With DFT-r2SCAN, we obtain for ScVFe (No. 74) a maximum ρλ over the transport axes of 25.9 ×10⁻¹⁶ Ω m² and a degree of transport spin polarisation of 30 %.
With DFT-r2SCAN, we obtain for MgPd$_2$Al$_3$ (No. 191) a maximum ρλ over the transport axes of 27.4 ×10⁻¹⁶ Ω m².
With DFT-r2SCAN, we obtain for Sc5RuCu4 (P4/mmm) a maximum ρλ over the transport axes of 11.1 ×10⁻¹⁶ Ω m².
Calculations on Mg$_2$ZrPd$_8$ (No. 12) with DFT-r2SCAN yield a maximum ρλ over the transport axes of 21.5 ×10⁻¹⁶ Ω m².
With DFT-r2SCAN, we obtain for Co$_2$Ni$_2$Pt$_3$ (No. 12) a maximum ρλ over the transport axes of 12.2 ×10⁻¹⁶ Ω m² and a degree of transport spin polarisation of 49 %.
Calculations on NaNbB$_4$ (No. 191) with DFT-r2SCAN yield a maximum ρλ over the transport axes of 215 ×10⁻¹⁶ Ω m².
Calculations on InGaSn (No. 107) with DFT-r2SCAN yield a maximum ρλ over the transport axes of 11.8 ×10⁻¹⁶ Ω m².
With DFT-r2SCAN, we obtain for TaNbMo$_2$ (No. 123) a maximum ρλ over the transport axes of 7.15 ×10⁻¹⁶ Ω m².
Calculations on TiNb$_6$Pt (No. 38) with DFT-r2SCAN yield a maximum ρλ over the transport axes of 10.6 ×10⁻¹⁶ Ω m².
Calculations on IrB (P-6m2) with DFT-r2SCAN yield a maximum ρλ over the transport axes of 20.0 ×10⁻¹⁶ Ω m².
Calculations on Ca8Mg2Ir (C2/m) with DFT-r2SCAN yield a maximum ρλ over the transport axes of 26.9 ×10⁻¹⁶ Ω m².
Calculations on LaNiAu2 (Cmcm) with DFT-r2SCAN yield a maximum ρλ over the transport axes of 30.4 ×10⁻¹⁶ Ω m².
With DFT-r2SCAN, we obtain for In$_7$Ga$_5$ (No. 25) a maximum ρλ over the transport axes of 10.4 ×10⁻¹⁶ Ω m².
Calculations on V$_4$WRh (No. 12) with DFT-r2SCAN yield a maximum ρλ over the transport axes of 13.6 ×10⁻¹⁶ Ω m².
Calculations on Ac$_2$Mg$_6$Si$_3$ (No. 189) with DFT-r2SCAN yield a maximum ρλ over the transport axes of 122 ×10⁻¹⁶ Ω m².
Calculations on Sc2Ti4Ni3N3 (C2/c) with DFT-r2SCAN yield a maximum ρλ over the transport axes of 29.2 ×10⁻¹⁶ Ω m².
Calculations on YAgAu$_2$ (No. 59) with DFT-r2SCAN yield a maximum ρλ over the transport axes of 18.4 ×10⁻¹⁶ Ω m².
Calculations on Ca$_2$PtBi (No. 123) with r²SCAN+rVV10 yield a maximum ρλ over the transport axes of 48.4 ×10⁻¹⁶ Ω m².
Calculations on Pt$_3$In (No. 194) with DFT-r2SCAN yield a maximum ρλ over the transport axes of 16.2 ×10⁻¹⁶ Ω m².
With DFT-r2SCAN, we obtain for Hf$_3$PdAu$_2$Al$_3$ (No. 189) a maximum ρλ over the transport axes of 34.8 ×10⁻¹⁶ Ω m².
With DFT-r2SCAN, we obtain for Rh$_4$CuGa$_5$ (No. 123) a maximum ρλ over the transport axes of 18.5 ×10⁻¹⁶ Ω m².
With DFT-r2SCAN, we obtain for Nb$_4$VNi$_4$P$_4$ (No. 87) a maximum ρλ over the transport axes of 23.5 ×10⁻¹⁶ Ω m².
Calculations on U$_2$SbO$_2$ (No. 139) with DFT-r2SCAN yield a maximum ρλ over the transport axes of 197 ×10⁻¹⁶ Ω m² and a degree of transport spin polarisation of 100 %.
With DFT-r2SCAN, we obtain for ZrMn$_3$P$_2$ (No. 12) a maximum ρλ over the transport axes of 35.6 ×10⁻¹⁶ Ω m² and a degree of transport spin polarisation of -10 %.
With DFT-r2SCAN, we obtain for CoNi$_5$ (No. 187) a maximum ρλ over the transport axes of 8.93 ×10⁻¹⁶ Ω m² and a degree of transport spin polarisation of 42 %.
With DFT-r2SCAN, we obtain for ScPtAl$_4$ (No. 63) a maximum ρλ over the transport axes of 46.2 ×10⁻¹⁶ Ω m².
With DFT-r2SCAN, we obtain for La3Zn4Sn4 (Immm) a maximum ρλ over the transport axes of 32.2 ×10⁻¹⁶ Ω m².
With r²SCAN+rVV10, we obtain for Bi$_2$CuZrS$_5$ (No. 36) a maximum ρλ over the transport axes of 194 ×10⁻¹⁶ Ω m².
With DFT-r2SCAN, we obtain for Pd8Bi2As (P4/mmm) a maximum ρλ over the transport axes of 31.1 ×10⁻¹⁶ Ω m².
With DFT-r2SCAN, we obtain for Mn$_2$As (No. 6) a maximum ρλ over the transport axes of 74.7 ×10⁻¹⁶ Ω m².
With DFT-r2SCAN, we obtain for Pd$_2$AuGe$_4$ (No. 166) a maximum ρλ over the transport axes of 15.3 ×10⁻¹⁶ Ω m².
With DFT-r2SCAN, we obtain for Y$_3$Ag$_4$Al$_2$ (No. 12) a maximum ρλ over the transport axes of 23.1 ×10⁻¹⁶ Ω m².